DFT results

tetragonal Au₃PtBa₂Sb₄ (P4̄m2) | r2SCAN+rVV10 | distance between the nearest gold and antimony atoms: 2.71 Å | distance between the nearest platinum and antimony atoms: 2.76 Å | distance between the nearest barium and platinum atoms: 3.57 Å
monoclinic MgSr₃Si₂O₈ (C2/c) | DFT-r2SCAN | distance between the nearest silicon and oxygen atoms: 1.60 Å | distance between the nearest magnesium and oxygen atoms: 2.06 Å | distance between the nearest strontium and oxygen atoms: 2.37 Å
monoclinic MgV₂O₁₀P₂ (P2₁/c) | r2SCAN+U | distance between the nearest phosphorus and oxygen atoms: 1.52 Å | distance between the nearest vanadium and oxygen atoms: 1.65 Å | distance between the nearest magnesium and oxygen atoms: 2.05 Å
trigonal SnScRbBr₆ (P312) | r2SCAN+rVV10 | distance between the nearest scandium and bromine atoms: 2.66 Å | distance between the nearest tin and bromine atoms: 2.95 Å | distance between the nearest rubidium and bromine atoms: 3.36 Å